SrBiCuSe3 (P2_1/m), at 300 K / r²SCAN+rVV10 / size of cubic forces relative to harmonic forces in per cent for classical thermal motion: 24 / 100 × τ_4ph⁻¹/τ_total⁻¹ for heat-carrying modes: 9 / percentage of κ_lat carried by phonon coherences: 22
PbMnSn2Cl8 (P-1) / r²SCAN+U+rVV10 / absolute local spin moment on Mn including SOC: 4.49 μ_B
SrMg2N2 (P-3m1) / DFT (r2SCAN) / hole eff. mass (ab plane): 1.2 m0 / hole effective mass along [001]: 1.4 m0
crystalline Zr3ScC4 in contact with Al2O3, with 7 interfacial O atoms per nm² / r²SCAN with HSE06 band edges (remark: a learned potential made the glass; doubtful) / hole barrier height: 3.94 eV